DFT results

Calculations on MoRh₂Cu [I4/mmm, tetragonal] with SevenNet-l3i5 (machine-learned potential) yield a conventional cell volume of 112.4 Å³ and a number of formula units Z of 2.

Calculations on Zr₂TiCu₃ [R3̄m, rhombohedral] with r2SCAN yield a conventional cell volume (hexagonal axes, Z = 3) of 288.5 Å³.